α-ThSi2-type lanthanum disilicide [I4₁/amd], La 3d photoelectron line, reference: fcc lanthanum, in space group 225 / DFT-r2SCAN / initial-state core-level shift -0.24 eV